Al2 Co1 Nb1 Ru2 in Pmma
functional: DFT-LDA
net magnetic moment: 0.00 μB per formula unit

Sr2CdP2 in Cmc21
functional: DFT (r2SCAN)
net magnetic moment: 0.00 μB per formula unit

Ag2 Cd1 Ge1 S3 Te1 in Cm
functional: r2SCAN+rVV10
net magnetic moment: 0.00 μB per formula unit

Cu1 La2 Se5 Ti1 in Cmc2$_1$
functional: DFT (r2SCAN)
net magnetic moment: 0.00 μB per formula unit

Ag2 Sn1 Te2 in P2/c
functional: r2SCAN+rVV10
net magnetic moment: 0.00 μB per formula unit

Nb1 O4 V1 in Cmm2
functional: BEEF-vdW
remark: other calculations of this phase find no net moment
net magnetic moment: 1.85 μB per formula unit

Br1 I1 in Cmcm
functional: r2SCAN+D4
net magnetic moment: 0.00 μB per formula unit

Al1 Co2 Mn1 in P4/mmm
functional: GAM
remark: other calculations of this phase find no net moment
net magnetic moment: 5.11 μB per formula unit

Mn2FePb in F-43m
functional: hybrid DFT (HSE06)
remark: not the ground state
net magnetic moment: 11.79 μB per formula unit

LaCo4Si in Cmmm
functional: DFT (r2SCAN)
remark: other calculations of this phase find no net moment
net magnetic moment: 4.3 μB per formula unit

Fe1 O1 in R$\bar{3}$m
functional: r2SCAN+U
net magnetic moment: 0.55 μB per formula unit

K1 N2 Nb1 in I$\bar{4}$2d
functional: DFT (r2SCAN)
net magnetic moment: 0.00 μB per formula unit

Nb4 S4 Si1 in I4/mcm
functional: DFT (PBEsol)
net magnetic moment: 0.00 μB per formula unit

Pd2CuH2 in I4/mmm
functional: DFT (PBEsol)
net magnetic moment: 0.00 μB per formula unit

LaCoGe3 in I4mm
functional: DFT-LDA
net magnetic moment: 0.00 μB per formula unit

Ag1 Sb4 Se7 in P$\bar{3}$m1
functional: r2SCAN+rVV10
net magnetic moment: 0.00 μB per formula unit

Ba3SrBi2RhIrO10 in C2
functional: DFT (r2SCAN)
net magnetic moment: 0.00 μB per formula unit

Cu3Au-type PtNi$_3$
functional: DFT (PBE)
net magnetic moment: 2.40 μB per formula unit

Cd1 In2 P4 Sn1 in I$\bar{4}$2m
functional: HSE06+D3
net magnetic moment: 0.00 μB per formula unit

LiCuPdF6 in Pc
functional: r2SCAN+U
net magnetic moment: 0.00 μB per formula unit

C49 HfSi2 in Cmcm
functional: r2SCAN+rVV10
net magnetic moment: 0.00 μB per formula unit

Ca2Co3Ru3B4 in Imm2
functional: DFT (r2SCAN)
net magnetic moment: 0.71 μB per formula unit

Cd1 Ga4 P4 S1 in R3m
functional: HSE06+D3
net magnetic moment: 0.00 μB per formula unit

C1 Fe1 Na3 O7 Si1 in P2$_1$/m
functional: BEEF-vdW
remark: not the ground state
net magnetic moment: 5.00 μB per formula unit